Computed values

With HLE17, we obtain for AgBO2 (space group I-42d) a hole eff. mass (directional harmonic avg.) of 2.352 m₀.